Task: estimate the DFT-r2SCAN result for VPdO4 (space group I41md).
Answer: conventional cell volume 246.0 Å³, number of formula units Z 4 and volume per atom 10.25 Å³

Q: What does TPSS give for GaRhRuZr (space group F-43m)?
A: The conventional cell volume (Z = 4) is 246.3 Å³.